DFT results

Formula & Space group & Functional & Result \\
\hline
In$_{2}$Pd$_{4}$YLa & P-6m2 & DFT-r2SCAN & V$_{zz}$ at the La nucleus -9.04 ×10²¹ V/m²; lanthanum electric field gradient (EFG) asymmetry parameter 0.00; La quadrupolar coupling constant C$_{Q}$ (absolute value) 45.0 MHz; highest-frequency La NQR line 9.65 MHz; V$_{zz}$ at the Y nucleus -4.48 ×10²¹ V/m²; yttrium electric field gradient (EFG) asymmetry parameter 0.00 \\
ordered Hf$_{2}$NiSb$_{0.5}$P$_{0.5}$ & Pm & DFT-r2SCAN & V$_{zz}$ at the Sb nucleus 3.03 ×10²¹ V/m²; antimony electric field gradient (EFG) asymmetry parameter 0.10; Sb quadrupolar coupling constant C$_{Q}$ (absolute value) 39.8 MHz; highest-frequency Sb NQR line 11.9 MHz; V$_{zz}$ at the P nucleus 1.09 ×10²¹ V/m²; phosphorus electric field gradient (EFG) asymmetry parameter 0.88 \\
AlNiLa$_{2}$O$_{6}$ & C2/m & r2SCAN+U & V$_{zz}$ at the La nucleus 6.02 ×10²¹ V/m²; lanthanum electric field gradient (EFG) asymmetry parameter 0.99; La quadrupolar coupling constant C$_{Q}$ (absolute value) 30.0 MHz; highest-frequency La NQR line 5.75 MHz; V$_{zz}$ at the Ni nucleus -5.61 ×10²¹ V/m²; nickel electric field gradient (EFG) asymmetry parameter 0.01 \\
SrEu2SbI3 & P4/mmm & r2SCAN+rVV10 & V$_{zz}$ at the Sr nucleus -7.08 ×10²¹ V/m²; strontium electric field gradient (EFG) asymmetry parameter 0.00; Sr quadrupolar coupling constant C$_{Q}$ (absolute value) 52.2 MHz; highest-frequency Sr NQR line 8.70 MHz; V$_{zz}$ at the Eu nucleus -15.4 ×10²¹ V/m²; europium electric field gradient (EFG) asymmetry parameter 0.03 \\
Al$_{2}$Pd$_{2}$Ir & Cmmm & DFT-r2SCAN & V$_{zz}$ at the Pd nucleus 2.09 ×10²¹ V/m²; palladium electric field gradient (EFG) asymmetry parameter 0.85; Pd quadrupolar coupling constant C$_{Q}$ (absolute value) 33.4 MHz; highest-frequency Pd NQR line 9.06 MHz; V$_{zz}$ at the Al nucleus -0.08 ×10²¹ V/m² \\
AgPdSe₄Sn & Imma, no. 74 & DFT-r2SCAN & V$_{zz}$ at the Ag nucleus -2.56 ×10²¹ V/m²; silver electric field gradient (EFG) asymmetry parameter 0.86; V$_{zz}$ at the Sn nucleus -6.16 ×10²¹ V/m²; tin electric field gradient (EFG) asymmetry parameter 0.07 \\
FeMgLa$_{2}$Ca & P4/mmm & DFT-r2SCAN & V$_{zz}$ at the Ca nucleus -0.73 ×10²¹ V/m²; calcium electric field gradient (EFG) asymmetry parameter 0.00; Ca quadrupolar coupling constant C$_{Q}$ (absolute value) 0.723 MHz; highest-frequency Ca NQR line 0.155 MHz; V$_{zz}$ at the La nucleus 7.09 ×10²¹ V/m²; lanthanum electric field gradient (EFG) asymmetry parameter 0.72 \\
ZrAuGe & Pnma & DFT-r2SCAN & V$_{zz}$ at the Zr nucleus -3.97 ×10²¹ V/m²; zirconium electric field gradient (EFG) asymmetry parameter 0.36; Zr quadrupolar coupling constant C$_{Q}$ (absolute value) 16.9 MHz; highest-frequency Zr NQR line 4.94 MHz; V$_{zz}$ at the Ge nucleus 7.93 ×10²¹ V/m²; germanium electric field gradient (EFG) asymmetry parameter 0.41 \\